* rock-salt lead selenide (space group Fm3̄m), +2.25% biaxial strain in the (001) plane, other dimensions held: GGA-PBEsol harmonic average of the effective mass of holes over crystal directions 0.115 m_e, strain-induced change in total energy 12.15 meV atom⁻¹, mean biaxial stress (tension positive) 2.891 GPa [measured: unstrained PbSe (Fm-3m): hole mass 0.34 m_e (weighted average)]
* TaO(AsO₄) (space group P4/n): r²SCAN density ρ 6.43 g/cc, energy relative to competing phases 6 meV atom⁻¹, cohesive energy per atom 5.79 eV per atom
* ε-dititanium nitride: r2SCAN+SOC density of states within about 0.2 eV of the Fermi energy 0.452 states/eV per atom
* Nb2V2O7F5 (space group P1): r2SCAN+rVV10 theoretical minimum direct energy gap 0.74 eV